When LaO$_3$ (space group Cmcm, no. 63) is calculated with harmonic phonons (r²SCAN, with PBEsol's Born charges), the lattice vibrational entropy (r2SCAN, T = 298 K) is 94.8 J/(mol K), the harmonic heat capacity C$_V$ at 298 K (r2SCAN) is 80.8 J/(mol K), the highest optical phonon frequency at the Gamma point calculated with r2SCAN without LO/TO splitting is 1229 cm-1, the phonon ω$_{min}$ (r2SCAN, negative if imaginary, else 0) is 0 cm-1, the r2SCAN frequency of the lowest optical mode at Γ (negative values denote imaginary frequencies) is 64 cm-1 and the r2SCAN phonon frequency averaged over all modes is 317 cm-1.
We ran r²SCAN, harmonic on HfPt$_4$Zn$_3$ (space group Pmma, no. 51) and found that its lattice vibrational entropy (r2SCAN, T = 298 K) is 320.0 J/(mol K), its highest optical phonon frequency at the Gamma point calculated with r2SCAN without LO/TO splitting is 217 cm-1, its phonon ω$_{min}$ (r2SCAN, negative if imaginary, else 0) is 0 cm-1, its r2SCAN frequency of the lowest optical mode at Γ (negative values denote imaginary frequencies) is 29 cm-1, its r2SCAN phonon frequency averaged over all modes is 125 cm-1 and its r2SCAN ZPE is 23.2 meV/atom.